Simulation summary

K3TlNp2Te6 [No. 12]
functional: r2SCAN+rVV10
modulus of the Np atomic spin moment with SO coupling: 3.11 μ_B
modulus of the Te atomic spin moment with SO coupling: 0.08 μ_B

Sr2CuWO6 [No. 87]
functional: r2SCAN
modulus of the Cu atomic spin moment with SO coupling: 0.68 μ_B

Tl3Cu2CrF9 [No. 12]
functional: r2SCAN+U
modulus of the Cu atomic spin moment with SO coupling: 0.41 μ_B
modulus of the Cr atomic spin moment with SO coupling: 2.41 μ_B
total spin magnetic moment with spin-orbit coupling: 3.99 μB per formula unit

Na3Cr3SnO8 [R-3m]
functional: r2SCAN+U
modulus of the Cr atomic spin moment with SO coupling: 2.49 μ_B

FeIr6Zn [No. 123]
functional: r2SCAN
modulus of the Fe atomic spin moment with SO coupling: 3.15 μ_B

CoTaTe2 [No. 14]
functional: r2SCAN+rVV10
modulus of the Co atomic spin moment with SO coupling: 1.04 μ_B

CrHf2S4 [No. 12]
functional: r2SCAN
modulus of the Cr atomic spin moment with SO coupling: 3.43 μ_B

KNaNpO3 [No. 11]
functional: r2SCAN+U
modulus of the Np atomic spin moment with SO coupling: 2.34 μ_B
total spin magnetic moment with spin-orbit coupling: 2.86 μB per formula unit

Tl2CrNpO8 [Cmmm]
functional: r2SCAN
modulus of the Cr atomic spin moment with SO coupling: 1.65 μ_B
modulus of the Np atomic spin moment with SO coupling: 0.99 μ_B

K2CeHfS4 [No. 10]
functional: r2SCAN+rVV10
modulus of the Ce atomic spin moment with SO coupling: 0.98 μ_B

Ba2NiPo3O12 [No. 166]
functional: r2SCAN
modulus of the Ni atomic spin moment with SO coupling: 1.01 μ_B

Hf2Ta5Co6 [No. 166]
functional: r2SCAN
modulus of the Co atomic spin moment with SO coupling: 1.04 μ_B

WFePt4 [No. 123]
functional: r2SCAN
modulus of the Fe atomic spin moment with SO coupling: 3.33 μ_B

FeSn3 [No. 142]
functional: r2SCAN
modulus of the Fe atomic spin moment with SO coupling: 2.48 μ_B
total spin magnetic moment with spin-orbit coupling: 2.23 μB per formula unit

Ti8Ta2Rh [C2/m]
functional: r2SCAN
modulus of the Ti atomic spin moment with SO coupling: 0.28 μ_B

NiRhTaO6 [No. 102]
functional: r2SCAN+U
modulus of the Ni atomic spin moment with SO coupling: 1.61 μ_B
modulus of the Rh atomic spin moment with SO coupling: 0.76 μ_B

BaCuCm2O5 [No. 127]
functional: r2SCAN
modulus of the Cu atomic spin moment with SO coupling: 0.59 μ_B
Cm-site μ_spin magnitude (incl. SO coupling): 6.13 μ_B

GdSbTe3 [No. 160]
functional: r2SCAN+rVV10
modulus of the Gd atomic spin moment with SO coupling: 7.01 μ_B

Hf4FeCu [No. 123]
functional: r2SCAN
modulus of the Fe atomic spin moment with SO coupling: 1.40 μ_B

Tl2RuCl4F2 [No. 12]
functional: r2SCAN+rVV10
modulus of the Ru atomic spin moment with SO coupling: 1.11 μ_B

RbTlCuBr4 [No. 2]
functional: r2SCAN+rVV10
modulus of the Cu atomic spin moment with SO coupling: 0.45 μ_B

MnFe2Co3Sn6 [P2/m]
functional: r2SCAN
modulus of the Mn atomic spin moment with SO coupling: 3.22 μ_B
modulus of the Co atomic spin moment with SO coupling: 1.40 μ_B

Ce3Re2N6 [No. 139]
functional: r2SCAN
modulus of the Ce atomic spin moment with SO coupling: 0.30 μ_B
total spin magnetic moment with spin-orbit coupling: 1.00 μB per formula unit

Ce2PuO4Te [No. 123]
functional: r2SCAN+U
modulus of the Ce atomic spin moment with SO coupling: 0.81 μ_B
modulus of the Pu atomic spin moment with SO coupling: 3.77 μ_B
total spin magnetic moment with spin-orbit coupling: 5.84 μB per formula unit